crystal	space group	case	method	energy of the lowest unoccupied surface state below the CBM [eV]	tensile surface stress τ averaged over in-plane directions [N/m]
orthorhombic S₂Sb₂Se(010) surface	Pnma	S2Sb2Se-terminated, with S2Sb2Se beneath	r2SCAN+rVV10	0.19	-0.1
monoclinic silver plumbite(201̄) surface	C2/c	terminated by half a plane of PbO₂, with 2 Ag beneath	DFT-r2SCAN	0.56	0.2